Computed values

| Crystal | Symmetry | Case | Functional | Result |
|---|---|---|---|---|
| orthorhombic NiPtCoMn | Pmmm | - | DFT-PBE | mean Fermi velocity 2.468 10⁵ m/s; largest spin moment on one atom 3.217 μB; Drude plasma energy (mean over directions) 5.342 eV; resistivity times mean free path, ρλ (mean over directions) 6.941 10⁻¹⁶ Ω m² |
| rhombohedral InPdAg₂Au | R3m | (0001) in-plane biaxial strain of -3.6% | r2SCAN+rVV10 | density of states within about 0.2 eV of the Fermi level 0.288 states/eV per atom |